Compound  Space group  Functional  Result
rhombohedral Na3CaY3O7  R3, No. 146  hybrid DFT (HSE06)  cell volume (hexagonal axes, Z = 3) 565.7 Å³
rhombohedral ordered GaP0.125As0.5Sb0.375  R3m, No. 160  DFT (r2SCAN)  volume of the unit cell (hexagonal axes, 48 atoms) 1184 Å³; volume per atom 24.67 Å³